* F3O3PTi (space group R3, rhombohedral): r2SCAN+rVV10 unit cell volume (hexagonal axes) 1146 Å³, number of atoms in the cell 72, volume per atom 15.91 Å³
* Bi3InSe6 (space group R3m): optB88-vdW unit cell volume (hexagonal axes, Z = 3) 876.8 Å³
* Fe5Ni2Pt (space group I4/mmm, tetragonal): r²SCAN unit cell volume 194.4 Å³, number of formula units Z 2, volume per atom 12.15 Å³
* Bi2PSbY4 (space group P2/m, monoclinic): r2SCAN+D3(BJ) unit cell volume (8 atoms) 227.0 Å³
* Hf2Hg3N (space group P-3m1, trigonal): r²SCAN unit cell volume (Z = 1) 111.6 Å³
* S3Ti2 (space group C2/m, monoclinic): r²SCAN unit cell volume (Z = 4) 348.6 Å³
* CuPt2Ru3Sc3Zr3 (space group Imm2, orthorhombic): HSE06 unit cell volume 413.0 Å³, number of formula units Z 2
* AlBiO3 (space group Cm, monoclinic): r2SCAN+D4 unit cell volume (10 atoms) 117.3 Å³, volume per atom 11.73 Å³
* TiCuAl2 (space group P-6m2): PBEsol unit cell volume 58.68 Å³, number of atoms in the cell 4
* Al7Cu5Y (space group Imm2, orthorhombic): r²SCAN unit cell volume (Z = 2) 379.9 Å³, volume per atom 14.61 Å³
* CCo3In (space group Pm-3m, cubic): r²SCAN (remark: doubtful: the cells may be in different spin or electronic states, so their differences needn't come from the stated change) unit cell volume 54.53 Å³, number of formula units Z 1
* Ga2Mg (space group Fd-3m, cubic): MS-B86bl unit cell volume 462.6 Å³, number of atoms in the cell 24, volume per atom 19.27 Å³
* CuPd3O4 (space group Pnnm): r2SCAN+U unit cell volume 193.1 Å³, number of atoms in the cell 16, volume per atom 12.07 Å³
* AlH4K (space group I4_1/a, tetragonal): r²SCAN unit cell volume 360.0 Å³, number of formula units Z 4
* CsRbSe (space group P4_2/mmc, tetragonal): PET-OMat-S (machine-learned potential) unit cell volume (6 atoms) 289.8 Å³
* WPt (space group Amm2): OFR2 unit cell volume (12 atoms) 182.7 Å³, volume per atom 15.22 Å³
* ScAlN2 (space group R-3m): r²SCAN unit cell volume (hexagonal axes) 117.8 Å³, number of formula units Z 3
* vacancy-ordered double perovskite Cs2TcCl6 (space group Fm-3m): r2SCAN+rVV10 unit cell volume 1049 Å³, number of formula units Z 4
* BaInTe3Y (space group C2/m, monoclinic): PBE unit cell volume (24 atoms) 890.4 Å³
* Cu2HPS4 (space group P1, triclinic): OFR2 unit cell volume 131.6 Å³, number of formula units Z 1
* GeTa (space group F-43m, cubic): PBE unit cell volume 200.3 Å³, number of formula units Z 4, volume per atom 25.04 Å³
* Ag2AuTe4TiTl (space group P-42m, tetragonal): optB88-vdW unit cell volume (Z = 1) 309.0 Å³, volume per atom 34.33 Å³
* Nb2N (space group P42/mnm): PET-OMAD-S (machine-learned potential) unit cell volume 80.64 Å³, number of atoms in the cell 6, volume per atom 13.44 Å³
* half-Heusler MnNiSb (space group F-43m): RPBE unit cell volume (Z = 4) 212.8 Å³
* scheelite-type CaMoO4: HSE06 unit cell volume (Z = 4) 314.4 Å³
* Al6LuTi (space group P4/mmm, tetragonal): PBEsol unit cell volume 132.7 Å³, number of formula units Z 1, volume per atom 16.58 Å³
* AuInSb (space group P3m1, trigonal): PBEsol unit cell volume (Z = 1) 72.30 Å³, volume per atom 24.10 Å³
* HO3Te (space group Pna2_1, orthorhombic): r2SCAN+rVV10 unit cell volume (40 atoms) 455.2 Å³
* BiCd2O2(AsO4) (space group Cmc21): r²SCAN unit cell volume 566.0 Å³, number of atoms in the cell 40
* MgMn4Sn (space group F-43m): HSE06 unit cell volume 311.4 Å³, number of formula units Z 4
* Pt6Si5 (space group P2_1/m, monoclinic): r2SCAN+rVV10 unit cell volume 333.5 Å³, number of formula units Z 2, volume per atom 15.16 Å³
* La2W2C3 (space group C2/m): PBEsol unit cell volume 224.5 Å³, number of atoms in the cell 14, volume per atom 16.03 Å³